First-principles data

* Gd8C4Br3 (space group R-3m, No. 166): r2SCAN+rVV10 total magnetic moment 0.00 μB/formula unit
* Co6RhPd (space group P-6m2, No. 187): r2SCAN total magnetic moment 12.31 μB/formula unit
* Mn2PBr (space group R-3m, No. 166): PBE (remark: not the ground state) total magnetic moment 5.55 μB/formula unit
* Yb2Sn2O7 (space group Fd-3m): r2SCAN (remark: the magnetic order is undecided) total magnetic moment 2.00 μB/formula unit
* Nb3Re2Sn2 (space group I4/mmm, No. 139): r2SCAN total magnetic moment 0.00 μB/formula unit
* Ni9Zn3O16 (space group C2): PBE+U (remark: another spin order may be lower) total magnetic moment 1.99 μB/formula unit
* Cs2CeInCl6 (space group Fm-3m, No. 225): r2SCAN total magnetic moment 1.0 μB/formula unit
* BaAlON (space group Cmce, No. 64): r2SCAN+rVV10 total magnetic moment 0.00 μB/formula unit
* ZrNb2Fe9 (space group P3m1, No. 156): r2SCAN total magnetic moment 20.33 μB/formula unit
* KYMg2S4 (space group R-3m, No. 166): HSE06 total magnetic moment 0.00 μB/formula unit
* TeO3 (space group R32): PBE total magnetic moment 0.00 μB/formula unit
* K2CaBeF6 (space group Fm-3m, No. 225): r2SCAN total magnetic moment 0.00 μB/formula unit
* PrZr2Ir2 (space group I4/mmm, No. 139): r2SCAN (remark: 4f moments left out) total magnetic moment 0.00 μB/formula unit
* LaNb3O9 (space group P2_12_12_1, No. 19): r2SCAN total magnetic moment 0.00 μB/formula unit
* Y2Si7O2 (space group R-3m, No. 166): r2SCAN total magnetic moment 0.00 μB/formula unit
* MgAl2GeN4 (space group I-42m, No. 121): r2SCAN+rVV10 total magnetic moment 0.00 μB/formula unit